First-principles data

Sc6Co2Pd (space group Immm) was studied in r2SCAN, where its volume of the conventional unit cell equals 687.2 Å³, its number of atoms in the cell equals 36 and its volume per atom equals 19.09 Å³. Within r2SCAN, Y2CoNiZn (space group Imm2) is found to have a volume of the conventional unit cell of 184.0 Å³ and a number of atoms in the cell of 10. BeNiCo3O8 (space group R3m) was studied in r2SCAN+U, where its volume of the conventional unit cell (hexagonal axes) equals 349.4 Å³, its number of atoms in the cell equals 39 and its volume per atom equals 8.960 Å³. Within r2SCAN, Ni4B3 (space group Pnma) is found to have a volume of the conventional unit cell (28 atoms) of 229.9 Å³. PdHgIn4 (space group Imma) was studied in r2SCAN, where its volume of the conventional unit cell equals 1166 Å³ and its number of formula units Z equals 8. Cu3In2ScO6 (space group C2/m) was studied in PBEsol, where its volume of the conventional unit cell (Z = 2) equals 319.7 Å³. NaLaNi (space group P-3m1) was studied in r2SCAN, where its volume of the conventional unit cell equals 188.2 Å³ and its number of atoms in the cell equals 6. HfScCo (space group Ima2) was studied in HSE12s, where its volume of the conventional unit cell (12 atoms) equals 218.8 Å³ and its volume per atom equals 18.23 Å³. BaRuPb2O6 (space group R-3) was studied in HSE06, where its volume of the conventional unit cell (hexagonal axes) equals 477.3 Å³, its number of formula units Z equals 3 and its volume per atom equals 15.91 Å³. Within r2SCAN, La4Si4O13 (space group P-1) is found to have a volume of the conventional unit cell of 585.1 Å³, a number of atoms in the cell of 42 and a volume per atom of 13.93 Å³. Within GFN1-xTB (tight binding), ordered Si0.5Ge0.5 (space group I-4m2) is found to have a volume of the conventional unit cell of 71.50 Å³ and a number of atoms in the cell of 4. Cs2Co3(N3)8 (space group P21/c) was studied in r2SCAN, where its volume of the conventional unit cell equals 914.1 Å³ and its number of formula units Z equals 2. YCu (space group Pm-3m) was studied in PBEsol, where its volume of the conventional unit cell (Z = 1) equals 40.22 Å³ and its volume per atom equals 20.11 Å³. Within LDA, MnSnBi (space group Fmmm) is found to have a volume of the conventional unit cell of 503.7 Å³, a number of formula units Z of 8 and a volume per atom of 20.99 Å³. Within PBEsol+U, BaAg3Ga (space group I4mm) is found to have a volume of the conventional unit cell of 231.3 Å³ and a number of atoms in the cell of 10. Within r2SCAN+rVV10, β-InSe (space group P6_3/mmc) is found to have a volume of the conventional unit cell of 236.6 Å³ and a number of atoms in the cell of 8.